{"compound": "TlBi2BS5", "space_group": "P21/m", "method": "r²SCAN+rVV10", "cell volume (Z = 2) [Å³]": 427.9}